WO3 (space group Fd-3m) by HSE06 hybrid DFT → calculated E_gap 3.92 eV; vs experiment: WO3 (phase not stated): band gap 2.7 eV (indirect, approximate)
KCuS (space group Pnma, No. 62) by HSE06 hybrid DFT → calculated E_gap 2.97 eV
YO (space group Fm-3m, No. 225) by r2SCAN+rVV10 → calculated E_gap 0.00 eV
ScMgGa (space group P6₃/mmc, No. 194) by r2SCAN meta-GGA → calculated E_gap 0.00 eV
δ-MoN (space group P63mc), +0.8% biaxial strain in the (0001) plane by DFT-LDA → calculated E_gap 0.00 eV; vs experiment: unstrained MoN (hexagonal, ordered, P63mc): band gap 0 eV (a metal, no gap)
ThTi₂N₄ (space group Pna2₁, No. 33) by r2SCAN meta-GGA → calculated E_gap 1.97 eV
alpha-LiAlO₂ (space group R-3m, No. 166), [1-100] axis strained uniaxially by +0.8% by HSE06@PBE → calculated E_gap 7.85 eV
ZnCdTe₂ (space group P-4m2, No. 115) by r2SCAN meta-GGA → calculated E_gap 1.44 eV
BaB₂H₂ (space group P-3m1, No. 164) by LAK → calculated E_gap 0.00 eV
Li₃ZnNCl₂ (space group R3m, No. 160) by HSE06 hybrid DFT → calculated E_gap 1.79 eV
BaAg₂As₂ (space group I4/mmm, No. 139) by DFT (PBE) → calculated E_gap 0.00 eV
MgPdSb (space group F-43m, No. 216), fixed MgNiSb cell by revTPSS → calculated E_gap 0.00 eV
BaSb₂O₆ (space group P-31m, No. 162), fixed SrSb₂O₆ cell by DFT-LDA → calculated E_gap 2.85 eV
ZrTiGe2 (space group R-3m) by r2SCAN meta-GGA → calculated E_gap 0.00 eV
YSeCl (space group Pmmn, No. 59) by an optimally tuned hybrid with spin-orbit coupling → calculated E_gap 3.99 eV
InOH (space group Pmn21) by HSE06 hybrid DFT → calculated E_gap 0.15 eV